First-principles data

Task: estimate the DFT (PBE) result for Ta3Co (Pm-3n).
Answer: net magnetic moment 0.00 μB/formula unit

Q: What does DFT (PBEsol) give for CsCl-type cobalt aluminide?
A: The magnetic moment per formula unit is 0.00 μB.

Q: What does DFT (r2SCAN) give for TiCr2In (I4/mmm)?
A: The magnetic moment is 0.00 μB per formula unit.

Q: What does DFT (PBEsol) give for Li12Zn3Al3Sn2 (Imm2)?
A: The net moment per formula unit is 0.00 μB.

Q: What does BEEF-vdW give for RhCo7 (P-6m2)?
A: The total magnetic moment per formula unit is 12.33 μ_B.

Task: estimate the MS-B86bl result for CrPt5 (P4/mmm) (remark: another spin order may be lower).
Answer: magnetic moment 2.55 μB per formula unit

Task: estimate the r2SCAN+rVV10 result for RaTaO2N (P4/mmm).
Answer: net moment per formula unit 0.00 μB

Task: estimate the r2SCAN+rVV10 result for L21 ScCu2Al.
Answer: magnetic moment 0.00 μB/formula unit

Q: What does DFT (r2SCAN) give for 1T-LiTiSe2 (P-3m1)?
A: The magnetic moment is 1.0 μB/formula unit.

Q: What does r2SCAN+U+rVV10 give for Cu2CrCl6 (P-1)?
A: The total magnetic moment is 0.00 μB/formula unit.

Task: estimate the DFT (r2SCAN) result for Cr2Ge (Pnma).
Answer: net moment per formula unit 0.02 μB

Q: What does r2SCAN+rVV10 give for Ga3CrTe6 (P2_1/m) (remark: the magnetic order is undecided)?
A: The magnetic moment is 3.05 μB/formula unit.

Task: estimate the DFT (r2SCAN) result for BaAg2Te2 (Pnma).
Answer: total magnetic moment 0.00 μB/formula unit

Q: What does DFT (r2SCAN) give for MnCo3 (Pm-3m)?
A: The magnetic moment is 8.99 μB per formula unit.

Q: What does DFT (r2SCAN) give for La3V4Fe3 (P6_3/mmc)?
A: The magnetic moment is 2.32 μB per formula unit.

Q: What does DFT (PBEsol) give for VCl3 (R-3)?
A: The total spin moment per formula unit is 2.0 μB.